| Crystal | Symmetry | Case | Theory | Result |
|---|---|---|---|---|
| LiScNiSi | F-43m | +2.4% biaxial strain in the (001) plane | HSE06 | lowest zone-center optical phonon frequency (negative if imaginary) 194.6 cm^-1 |
| InAg₃F₇ | No. 8 | - | r2SCAN | density of states at the Fermi energy 0.21 per eV per atom |